{"formula": "orthorhombic Ti2NiO5", "sg": "Cmcm, #63", "xc": "r2SCAN+U", "net magnetization [μB per atom]": 0.00}
{"formula": "tetragonal MoY2O2", "sg": "I4/mmm, #139", "xc": "optB88-vdW", "remark": "not the ground state", "net magnetization [μB per atom]": 0.75}
{"formula": "rhombohedral ZnRu16V6Sc2Ge3Sb4", "sg": "R-3m, #166", "xc": "r2SCAN", "net magnetization [μB per atom]": 0.00}
{"formula": "monoclinic V2FeO4", "sg": "C2/c, #15", "xc": "r2SCAN+U", "net magnetization [μB per atom]": 0.00, "observed": "V2FeO4 (spinel, Fd-3m): saturation moment per atom 0.279 μB (4.2 K)"}
{"formula": "cubic Zn3AgRb4F12", "sg": "Im-3m, #229", "xc": "r2SCAN", "net magnetization [μB per atom]": 0.05}
{"formula": "Hg2CdTe2S", "sg": "Imm2", "xc": "r2SCAN+rVV10", "net magnetization [μB per atom]": 0.00}
{"formula": "rock-salt BaS", "sg": "Fm-3m", "xc": "r2SCAN", "net magnetization [μB per atom]": 0.00}
{"formula": "tetragonal Sn3In2RuNb", "sg": "P-42_1m, #113", "xc": "r2SCAN", "net magnetization [μB per atom]": 0.00}
{"formula": "triclinic ScSr4O5", "sg": "P-1, #2", "xc": "r2SCAN", "net magnetization [μB per atom]": 0.00}
{"formula": "tetragonal GaCo2Y3", "sg": "P4/mmm, #123", "case": "(001) biaxial strain, ε_∥ = -2.25%, ε_⊥ = 0", "xc": "HSE06", "remark": "doubtful", "net magnetization [μB per atom]": 0.23}
{"formula": "hexagonal FeTi2N", "sg": "P6_3/mmc, #194", "case": "using the Hf2FeN cell parameters", "xc": "TM", "net magnetization [μB per atom]": 0.32}
{"formula": "tetragonal Co2Rh2Y4BC", "sg": "I4/mmm, #139", "xc": "TM", "net magnetization [μB per atom]": 0.18}
{"formula": "O1-lithium titanium disulfide", "xc": "r2SCAN", "net magnetization [μB per atom]": 0.22}
{"formula": "CoAu5", "sg": "P4/mmm", "xc": "LDA", "net magnetization [μB per atom]": 0.29}
{"formula": "VMn4Co10Ga5", "sg": "R-3m", "xc": "r2SCAN", "net magnetization [μB per atom]": 0.00}
{"formula": "orthorhombic magnesium metasilicate perovskite", "xc": "r2SCAN", "net magnetization [μB per atom]": 0.00}
{"formula": "rhombohedral Ru4Ba7O15Br2", "sg": "R-3m, #166", "xc": "r2SCAN", "net magnetization [μB per atom]": 0.07}
{"formula": "HfTi2TaC3N", "sg": "R3m", "xc": "r2SCAN", "net magnetization [μB per atom]": 0.00}
{"formula": "Rb2AgVSe4", "sg": "Fddd", "xc": "r2SCAN+rVV10", "net magnetization [μB per atom]": 0.00}
{"formula": "cubic InNi3", "sg": "Pm-3m, #221", "case": "[110] axis strained uniaxially by +2%", "xc": "r2SCAN-L", "net magnetization [μB per atom]": 0.20}
{"formula": "tetragonal Co2VTiP2", "sg": "P-4m2, #115", "xc": "MS0", "net magnetization [μB per atom]": 0.17}
{"formula": "cubic RuMg2H6", "sg": "Fm-3m, #225", "xc": "r2SCAN", "net magnetization [μB per atom]": 0.00}
{"formula": "Co25Al4", "sg": "I-43m", "xc": "r2SCAN", "net magnetization [μB per atom]": 1.48}
{"formula": "triclinic Cu2CoMn3P6O24", "sg": "P1, #1", "xc": "r2SCAN+U", "net magnetization [μB per atom]": 0.06}